Simulation summary

| Formula | Space group | Theory | Mean distance from the Zn site to its 4 nearest neighbours [Å] |
|---|---|---|---|
| Zn4Hg2Se2TeS3 | C2 | DFT (PBEsol) | 2.437 |